Simulation summary

## Ba2HfO4 in I4/mmm, ion: H, by: interstitial, directions: 1
a learned potential (on structures that it relaxed and DFT didn't) results
hydrogen interstitial migration energy along the most favorable pathway (machine-learning potential): 0.70 eV